Calculated properties

Task: estimate the PBEsol result for Al4InAs2Sb3 in Cm.
Answer: unit-cell volume 553.5 Å³ and number of formula units Z 2

Q: What does HSE06 give for SnSb2O6 in P-31m?
A: The unit-cell volume (Z = 1) is 129.3 Å³ and the volume per atom is 14.37 Å³.

Q: What does r2SCAN give for BeAl₂SiN₄ in Pna2₁?
A: The unit-cell volume (32 atoms) is 299.5 Å³.

Task: estimate the r2SCAN result for InGaAsSb in Pmm2.
Answer: unit-cell volume 114.9 Å³, number of formula units Z 1 and volume per atom 28.72 Å³

Q: What does PET-OMat-S (machine-learned potential) give for NiCuAl₂ in R3m?
A: The unit-cell volume (hexagonal axes, Z = 3) is 160.4 Å³ and the volume per atom is 13.37 Å³.

Q: What does r2SCAN give for Hg₅Sn₃Se₈ in R3̄m?
A: The unit-cell volume (hexagonal axes, Z = 3) is 1182 Å³.

Q: What does r2SCAN give for PuFeAl₂ in Cmcm?
A: The unit-cell volume (Z = 4) is 277.8 Å³.

Task: estimate the PET-OMat-S (machine-learned potential) result for Pd₃Ga₇ in Im3̄m.
Answer: unit-cell volume 713.7 Å³, number of formula units Z 4 and volume per atom 17.84 Å³

Q: What does r2SCAN give for La₃TiSb₅ in P6₃/mcm?
A: The unit-cell volume (Z = 2) is 505.7 Å³.

Task: estimate the r²SCAN+rVV10 result for Co₂ZrSe₃ in P2₁/m.
Answer: unit-cell volume (72 atoms) 1523 Å³ and volume per atom 21.15 Å³

Task: estimate the rigid-ion Morse (force field) result for ZrGeO4 in C2221.
Answer: unit-cell volume 638.6 Å³ and number of formula units Z 4

Q: What does r²SCAN+rVV10 give for H2CoO2 in P-3m1?
A: The unit-cell volume (Z = 1) is 38.04 Å³.

Task: estimate the r²SCAN+rVV10 result for SrAu₈Bi₃ in R3m.
Answer: unit-cell volume (hexagonal axes) 774.4 Å³, number of formula units Z 3 and volume per atom 21.51 Å³

Task: estimate the r²SCAN+D3(BJ) result for 1T-SnSe₂ in P3̄m1.
Answer: unit-cell volume (Z = 1) 78.90 Å³

Q: What does r2SCAN give for La₃Rh₂B₂N₃ in I4/mmm?
A: The unit-cell volume (20 atoms) is 299.6 Å³.

Task: estimate the PBEsol result for CsAuF₄ in P4/mmm.
Answer: unit-cell volume 117.0 Å³, number of atoms in the cell 6 and volume per atom 19.50 Å³